Calculated properties

| Formula | Symmetry | Functional | Elastic constant (C11) [GPa] | Elastic constant (C12) [GPa] | Elastic constant (C13) [GPa] | Elastic constant (C33) [GPa] | Elastic constant (C44) [GPa] | Elastic constant (C66) [GPa] |
|---|---|---|---|---|---|---|---|---|
| SbV2 | I4/mmm, tetragonal | r²SCAN | 176 | 37.6 | 44.6 | 195 | 36.8 | 73.9 |